DFT results

RuCo4NiIn2 [R-3m] / r2SCAN / unit cell volume (hexagonal axes, 24 atoms): 322.6 Å³